First-principles data

We ran r²SCAN on Al3Cu on amorphous SiO2 (remark: a learned potential made the glass) and found that its effective work function is 3.757 eV, its work function of the parted electrode is 4.154 eV and its unrelaxed work of separation is 0.653 J/m². When the Be₃Ir–a-Al₂O₃ interface is calculated with r²SCAN (remark: a learned potential made the glass; this method failed a lab check: effective work function on HfO₂), the effective work function is 3.69 eV. We ran r²SCAN on the OsRh–a-Al₂O₃ interface (remark: a learned potential made the glass; this method failed a lab check: effective work function on HfO₂) and found that its effective work function is 4.62 eV. We ran r²SCAN on the AuMg–a-ZrO₂ interface (remark: a learned potential made the glass; this method failed a lab check: effective work function on HfO₂) and found that its effective work function is 3.61 eV. When the Mg–a-HfO₂ interface is calculated with r²SCAN (remark: a learned potential made the glass; this method failed a lab check: effective work function on HfO₂), the effective work function is 3.23 eV.